Computed values

Task: estimate the DFT-r2SCAN result for Nb1 Ni2 Zn3 (No. 123).
Answer: minimum Ni–Zn interatomic distance 2.46 Å and minimum Nb–Zn interatomic distance 2.80 Å

Q: What does r2SCAN+rVV10 give for C$_{16}$H$_{14}$FeN$_{5}$O$_{3}$S (No. 2)?
A: The minimum N–H interatomic distance is 1.01 Å, the minimum C–H interatomic distance is 1.08 Å, the minimum O–N interatomic distance is 1.17 Å, the minimum C–O interatomic distance is 1.24 Å, the minimum C–N interatomic distance is 1.33 Å and the shortest C–C distance is 1.36 Å.

Task: estimate the r2SCAN+rVV10 result for Ba1 Cs1 Nb1 S4 (No. 11).
Answer: minimum Nb–S interatomic distance 2.27 Å, minimum Ba–S interatomic distance 3.17 Å and minimum Cs–S interatomic distance 3.58 Å

Q: What does DFT-r2SCAN give for Mn2 Pd1 Te4 (No. 12)?
A: The minimum Pd–Te interatomic distance is 2.72 Å and the minimum Mn–Te interatomic distance is 2.73 Å.

Q: What does r2SCAN+rVV10 give for ClF3 (Pnma)?
A: The minimum Cl–F interatomic distance is 1.61 Å.

Task: estimate the DFT-r2SCAN result for SrMgAu2 (R-3m).
Answer: minimum Mg–Au interatomic distance 2.76 Å and minimum Sr–Au interatomic distance 3.25 Å

Task: estimate the r2SCAN+U result for SrMn2O6 (P-31m).
Answer: minimum Mn–O interatomic distance 1.85 Å and minimum Sr–O interatomic distance 2.51 Å

Q: What does DFT-r2SCAN give for Co1 Fe2 (No. 12)?
A: The minimum Fe–Co interatomic distance is 2.44 Å.

Task: estimate the DFT-r2SCAN result for CoIr2Ge4 (C2/m).
Answer: minimum Co–Ge interatomic distance 2.35 Å and minimum Ir–Ge interatomic distance 2.41 Å

Q: What does r2SCAN+rVV10 give for C$_{8}$H$_{20}$N$_{14}$Ni (No. 2)?
A: The minimum N–H interatomic distance is 1.02 Å, the minimum C–H interatomic distance is 1.09 Å, the shortest N–N distance is 1.27 Å, the minimum C–N interatomic distance is 1.34 Å and the minimum Ni–N interatomic distance is 2.10 Å.

Q: What does DFT-r2SCAN give for PrPdHg (P-62m)?
A: The minimum Pd–Hg interatomic distance is 2.85 Å and the minimum Pr–Pd interatomic distance is 3.10 Å.

Task: estimate the DFT-r2SCAN result for Ca2ZnCrN4 (Pmn21).
Answer: minimum Cr–N interatomic distance 1.72 Å, minimum Zn–N interatomic distance 2.00 Å and minimum Ca–N interatomic distance 2.35 Å

Q: What does r2SCAN+U give for Ac1 Ga4 Mn3 O12 (No. 204)?
A: The minimum Mn–O interatomic distance is 1.93 Å, the minimum Ga–O interatomic distance is 1.99 Å and the minimum Ac–O interatomic distance is 2.68 Å.

Q: What does DFT-r2SCAN give for stannite Cu$_{2}$ZnSiS$_{4}$?
A: The minimum Si–S interatomic distance is 2.15 Å, the minimum Cu–S interatomic distance is 2.28 Å and the minimum Zn–S interatomic distance is 2.35 Å.

Q: What does r2SCAN+rVV10 give for Ge1 Se3 Te2 Y6 (No. 12)?
A: The minimum Y–Ge interatomic distance is 2.83 Å, the minimum Y–Se interatomic distance is 2.85 Å and the minimum Y–Te interatomic distance is 3.07 Å.

Task: estimate the DFT-r2SCAN result for SrCrTeO6 (P-31c).
Answer: minimum Cr–O interatomic distance 1.92 Å, minimum Te–O interatomic distance 1.93 Å and minimum Sr–O interatomic distance 2.54 Å

Task: estimate the DFT-r2SCAN result for Ba1 S8 V6 (No. 148).
Answer: minimum V–S interatomic distance 2.32 Å and minimum Ba–S interatomic distance 2.97 Å

Q: What does DFT-r2SCAN give for Ba2SrPd2 (Immm)?
A: The shortest Pd–Pd distance is 2.81 Å, the minimum Sr–Pd interatomic distance is 3.16 Å and the minimum Ba–Pd interatomic distance is 3.27 Å.

Q: What does DFT-r2SCAN give for In2 La2 Mg1 (No. 127)?
A: The shortest In–In distance is 3.02 Å, the minimum Mg–In interatomic distance is 3.08 Å and the minimum La–In interatomic distance is 3.33 Å.

Q: What does r2SCAN+rVV10 give for C14H12N4O3S (P21)?
A: The minimum H–N interatomic distance is 1.02 Å, the minimum C–H interatomic distance is 1.08 Å, the minimum O–N interatomic distance is 1.22 Å, the minimum C–N interatomic distance is 1.31 Å, the shortest C–C distance is 1.38 Å and the minimum O–S interatomic distance is 1.49 Å.

Task: estimate the DFT-r2SCAN result for IrNb4S8 (P63/mmc).
Answer: minimum Ir–S interatomic distance 2.40 Å and minimum Nb–S interatomic distance 2.44 Å

Q: What does DFT-r2SCAN give for K3NpMo2O10 (P-1)?
A: The minimum Mo–O interatomic distance is 1.74 Å, the minimum Np–O interatomic distance is 1.84 Å and the minimum K–O interatomic distance is 2.63 Å.

Task: estimate the r2SCAN+rVV10 result for SrCeAuTeSe2 (C2/m).
Answer: minimum Au–Se interatomic distance 2.58 Å, minimum Au–Te interatomic distance 2.77 Å, minimum Ce–Se interatomic distance 3.00 Å and minimum Sr–Se interatomic distance 3.20 Å

Q: What does r2SCAN+rVV10 give for C$_{12}$H$_{12}$HgI$_{2}$N$_{2}$ (No. 2)?
A: The minimum H–C interatomic distance is 1.08 Å, the minimum N–C interatomic distance is 1.33 Å, the shortest C–C distance is 1.38 Å, the minimum N–Hg interatomic distance is 2.42 Å and the minimum Hg–I interatomic distance is 2.74 Å.

Q: What does DFT-r2SCAN give for Al3 Co2 Ti1 (No. 123)?
A: The minimum Co–Al interatomic distance is 2.45 Å and the minimum Ti–Al interatomic distance is 2.83 Å.

Q: What does r2SCAN+U give for Ba2 Co1 O6 Te1 (No. 225)?
A: The minimum Te–O interatomic distance is 1.94 Å, the minimum Co–O interatomic distance is 2.14 Å and the minimum Ba–O interatomic distance is 2.89 Å.

Task: estimate the DFT-r2SCAN result for Cu2 In7 La3 (No. 166).
Answer: minimum Cu–In interatomic distance 2.68 Å, shortest In–In distance 2.97 Å, minimum La–Cu interatomic distance 3.51 Å and minimum La–In interatomic distance 3.54 Å

Task: estimate the r2SCAN+rVV10 result for Ge2 Se5 Tl2 (No. 15).
Answer: minimum Ge–Se interatomic distance 2.28 Å and minimum Tl–Se interatomic distance 3.11 Å

Task: estimate the r2SCAN+U+rVV10 result for Cl6 Cs1 In1 Ni1 (No. 149).
Answer: minimum Ni–Cl interatomic distance 2.42 Å, minimum In–Cl interatomic distance 2.52 Å and minimum Cs–Cl interatomic distance 3.42 Å

Q: What does DFT-r2SCAN give for Ag1 Gd1 Ge1 (No. 189)?
A: The minimum Ag–Ge interatomic distance is 2.75 Å and the minimum Gd–Ge interatomic distance is 2.99 Å.

Task: estimate the r2SCAN+rVV10 result for C7H7Cl2NO2S (P-1).
Answer: minimum H–N interatomic distance 1.02 Å, minimum C–H interatomic distance 1.08 Å, shortest C–C distance 1.38 Å, minimum O–S interatomic distance 1.44 Å and minimum C–Cl interatomic distance 1.73 Å

Task: estimate the r2SCAN+U result for Fe3 Mn1 O16 P4 (No. 31).
Answer: minimum P–O interatomic distance 1.51 Å, minimum Mn–O interatomic distance 1.86 Å and minimum Fe–O interatomic distance 1.92 Å